DFT results

Formula  Space group  Method  Result
Cu3Mo13  Amm2  r2SCAN+SOC  unit cell volume 481.1 Å³; number of atoms in the cell 32
MnCuTe₂  P3̄m1, #164  RPBE  unit cell volume 95.16 Å³; number of formula units Z 1